Calculated properties

Crystal & Symmetry & Functional & Result \\
\hline
SrRu$_2$Ge$_2$ & I4/mmm, #139 & LAK & cell volume V (Z = 2) 200.6 Å³; volume per atom 20.06 Å³ \\
Tl$_2$Ba$_3$PuO$_9$ & P-3m1, #164 & DFT-r2SCAN & cell volume V (15 atoms) 243.8 Å³ \\
In5GaAl4As2Sb8 & C2 & PET-OMAD-S (machine-learned potential) & cell volume V 1212 Å³; number of formula units Z 2 \\
Ti$_{11}$Ta$_7$Sn$_9$C$_{12}$ & P31m, #157 & DFT-r2SCAN & cell volume V 565.5 Å³; number of atoms in the cell 39 \\
TaW2As & P4/nmm & r2SCAN+rVV10 & cell volume V 131.3 Å³; number of formula units Z 2 \\
GeC$_3$ & P-4m2, #115 & DFT (LDA) & cell volume V (4 atoms) 33.03 Å³; volume per atom 8.258 Å³ \\
LiCl & P63mc & PET-OMAD-S (machine-learned potential) & cell volume V (Z = 2) 80.40 Å³; volume per atom 20.10 Å³ \\
Sr2Ir & Fm-3m & DFT (LDA) & cell volume V (Z = 4) 347.6 Å³ \\
BaTmAuTe$_3$ & Cmcm, #63 & r2SCAN+rVV10 & cell volume V (24 atoms) 745.4 Å³ \\
cubic BaSnO3 & Pm-3m & r2SCAN+rVV10 & cell volume V 69.84 Å³; number of atoms in the cell 5; volume per atom 13.97 Å³ \\
Hf$_4$ZnSi & I422, #97 & DFT-PBE & cell volume V (Z = 2) 231.1 Å³ \\
V2Pd8Ag & C2/m & DFT-r2SCAN & cell volume V (22 atoms) 327.8 Å³; volume per atom 14.90 Å³ \\